crystal & space group & functional & result \\
\hline
BeRuMo & Pnma, no. 62 & r2SCAN+rVV10 & unit cell volume 146.2 Å³; number of formula units Z 4; volume per atom 12.18 Å³ \\
Mg4As2Te & I-4m2, no. 119 & HSE06+D3 & unit cell volume (14 atoms) 352.8 Å³ \\
Mn2CrBa2P2O2 & I-4m2, no. 119 & r²SCAN & conventional cell volume (18 atoms) 329.9 Å³ \\
Hf2Ba3GeO9 & P63/mmc, no. 194 & r2SCANh & cell volume V (Z = 4) 833.4 Å³; volume per atom 13.89 Å³ \\